First-principles data

We ran r2SCAN on WMo (space group P4/nmm) and found that its optical reflectivity R at 450 nm is 56 %, its optical reflectivity R at 550 nm is 57 %, its optical reflectivity R at 633 nm is 58 % and its optical reflectivity R at 650 nm is 57 %.
When Ti6PdSe2 (space group P-62m, No. 189) is calculated with r2SCAN, the optical reflectivity R at 450 nm is 52 %, the optical reflectivity R at 550 nm is 57 %, the optical reflectivity R at 633 nm is 61 % and the optical reflectivity R at 650 nm is 62 %.
We ran r2SCAN on Cs2KAg2F7 (space group I4/mmm, No. 139) and found that its optical reflectivity R at 450 nm is 0.0 %, its optical reflectivity R at 550 nm is 20 %, its optical reflectivity R at 633 nm is 45 % and its optical reflectivity R at 650 nm is 52 %.
We ran r2SCAN on C14 MgCo2 and found that its optical reflectivity R at 450 nm is 64 %, its optical reflectivity R at 550 nm is 61 %, its optical reflectivity R at 633 nm is 63 % and its optical reflectivity R at 650 nm is 64 %.
We ran r2SCAN on PdPt5Ga2 (space group Pbam) and found that its optical reflectivity R at 450 nm is 64 %, its optical reflectivity R at 550 nm is 64 %, its optical reflectivity R at 633 nm is 62 % and its optical reflectivity R at 650 nm is 61 %.
When Ca2Ni4Ge3 (space group Cmce, No. 64) is calculated with r2SCAN, the optical reflectivity R at 450 nm is 44 %, the optical reflectivity R at 550 nm is 53 %, the optical reflectivity R at 633 nm is 58 % and the optical reflectivity R at 650 nm is 59 %.
When Cu5Au7 (space group C2/m, No. 12) is calculated with r2SCAN, the optical reflectivity R at 450 nm is 53 %, the optical reflectivity R at 550 nm is 63 %, the optical reflectivity R at 633 nm is 70 % and the optical reflectivity R at 650 nm is 73 %.
We ran r2SCAN on CaRhZnGe2 (space group I-4m2, No. 119) and found that its optical reflectivity R at 450 nm is 42 %, its optical reflectivity R at 550 nm is 39 %, its optical reflectivity R at 633 nm is 35 % and its optical reflectivity R at 650 nm is 36 %.
When Ni3Rh2Ga8 (space group Cmmm, No. 65) is calculated with r2SCAN, the optical reflectivity R at 450 nm is 43 %, the optical reflectivity R at 550 nm is 50 %, the optical reflectivity R at 633 nm is 60 % and the optical reflectivity R at 650 nm is 63 %.
We ran r2SCAN on SrMgCu2Zn2 (space group P-3m1, No. 164) and found that its optical reflectivity R at 450 nm is 53 %, its optical reflectivity R at 550 nm is 70 %, its optical reflectivity R at 633 nm is 79 % and its optical reflectivity R at 650 nm is 79 %.
When BaNi5Sb2 (space group Immm, No. 71) is calculated with r2SCAN, the optical reflectivity R at 450 nm is 42 %, the optical reflectivity R at 550 nm is 47 %, the optical reflectivity R at 633 nm is 56 % and the optical reflectivity R at 650 nm is 57 %.
When Sr3Pt2Ga4 (space group C2/m, No. 12) is calculated with r2SCAN, the optical reflectivity R at 450 nm is 51 %, the optical reflectivity R at 550 nm is 57 %, the optical reflectivity R at 633 nm is 62 % and the optical reflectivity R at 650 nm is 62 %.
When YCu2GaSi (space group I4mm, No. 107) is calculated with r2SCAN, the optical reflectivity R at 450 nm is 44 %, the optical reflectivity R at 550 nm is 48 %, the optical reflectivity R at 633 nm is 48 % and the optical reflectivity R at 650 nm is 48 %.
We ran r2SCAN on Ni9IrGa2 (space group P4/mmm, No. 123) and found that its optical reflectivity R at 450 nm is 63 %, its optical reflectivity R at 550 nm is 67 %, its optical reflectivity R at 633 nm is 68 % and its optical reflectivity R at 650 nm is 68 %.
When TiSnS2 (space group P6_3/mmc, No. 194) is calculated with r2SCAN, the optical reflectivity R at 450 nm is 43 %, the optical reflectivity R at 550 nm is 50 %, the optical reflectivity R at 633 nm is 46 % and the optical reflectivity R at 650 nm is 45 %.
When NbGaAl (space group Cmcm) is calculated with r2SCAN, the optical reflectivity R at 450 nm is 44 %, the optical reflectivity R at 550 nm is 46 %, the optical reflectivity R at 633 nm is 47 % and the optical reflectivity R at 650 nm is 47 %.
We ran r2SCAN on Cu2HfSi (space group Cmcm) and found that its optical reflectivity R at 450 nm is 50 %, its optical reflectivity R at 550 nm is 51 %, its optical reflectivity R at 633 nm is 54 % and its optical reflectivity R at 650 nm is 54 %.
We ran r2SCAN on Sr2Pt (space group P-62m, No. 189) and found that its optical reflectivity R at 450 nm is 29 %, its optical reflectivity R at 550 nm is 54 %, its optical reflectivity R at 633 nm is 61 % and its optical reflectivity R at 650 nm is 60 %.
We ran r2SCAN on Nb2VIr (space group Ama2, No. 40) and found that its optical reflectivity R at 450 nm is 62 %, its optical reflectivity R at 550 nm is 67 %, its optical reflectivity R at 633 nm is 66 % and its optical reflectivity R at 650 nm is 66 %.
When ErPtAl (space group Pnma, No. 62) is calculated with r2SCAN, the optical reflectivity R at 450 nm is 50 %, the optical reflectivity R at 550 nm is 50 %, the optical reflectivity R at 633 nm is 56 % and the optical reflectivity R at 650 nm is 57 %.
We ran r2SCAN on ScPdGa4 (space group Cmcm, No. 63) and found that its optical reflectivity R at 450 nm is 62 %, its optical reflectivity R at 550 nm is 64 %, its optical reflectivity R at 633 nm is 63 % and its optical reflectivity R at 650 nm is 63 %.
When MgPd6Au8 (space group R-3, No. 148) is calculated with r2SCAN, the optical reflectivity R at 450 nm is 56 %, the optical reflectivity R at 550 nm is 56 %, the optical reflectivity R at 633 nm is 57 % and the optical reflectivity R at 650 nm is 58 %.
We ran r2SCAN on WC-type ZrS (space group P-6m2) and found that its optical reflectivity R at 450 nm is 47 %, its optical reflectivity R at 550 nm is 48 %, its optical reflectivity R at 633 nm is 50 % and its optical reflectivity R at 650 nm is 51 %.
We ran r2SCAN on Ta4GaAlB2 (space group P-6m2, No. 187) and found that its optical reflectivity R at 450 nm is 42 %, its optical reflectivity R at 550 nm is 45 %, its optical reflectivity R at 633 nm is 47 % and its optical reflectivity R at 650 nm is 47 %.
When CrNi2Zn (space group P4/mmm, No. 123) is calculated with r2SCAN, the optical reflectivity R at 450 nm is 64 %, the optical reflectivity R at 550 nm is 66 %, the optical reflectivity R at 633 nm is 70 % and the optical reflectivity R at 650 nm is 70 %.
When SrMnGaP (space group P4/nmm, No. 129) is calculated with r²SCAN+rVV10, the optical reflectivity R at 450 nm is 37 %, the optical reflectivity R at 550 nm is 37 %, the optical reflectivity R at 633 nm is 50 % and the optical reflectivity R at 650 nm is 53 %.
We ran r2SCAN on La6RuPdPt2 (space group R3) and found that its optical reflectivity R at 450 nm is 49 %, its optical reflectivity R at 550 nm is 49 %, its optical reflectivity R at 633 nm is 51 % and its optical reflectivity R at 650 nm is 51 %.
When Cu2SF (space group R-3m, No. 166) is calculated with r2SCAN, the optical reflectivity R at 450 nm is 17 %, the optical reflectivity R at 550 nm is 21 %, the optical reflectivity R at 633 nm is 7 % and the optical reflectivity R at 650 nm is 8 %.
When Ta2WRh9 (space group P4/mmm, No. 123) is calculated with r2SCAN, the optical reflectivity R at 450 nm is 65 %, the optical reflectivity R at 550 nm is 64 %, the optical reflectivity R at 633 nm is 63 % and the optical reflectivity R at 650 nm is 63 %.
We ran r2SCAN on CrFe6Ge (space group Pm-3) and found that its optical reflectivity R at 450 nm is 57 %, its optical reflectivity R at 550 nm is 61 %, its optical reflectivity R at 633 nm is 65 % and its optical reflectivity R at 650 nm is 65 %.
We ran r2SCAN on ZrPtZnIn (space group F-43m) and found that its optical reflectivity R at 450 nm is 48 %, its optical reflectivity R at 550 nm is 47 %, its optical reflectivity R at 633 nm is 45 % and its optical reflectivity R at 650 nm is 48 %.
We ran r2SCAN on Sr2Rh2Al (space group C2/c) and found that its optical reflectivity R at 450 nm is 46 %, its optical reflectivity R at 550 nm is 52 %, its optical reflectivity R at 633 nm is 50 % and its optical reflectivity R at 650 nm is 50 %.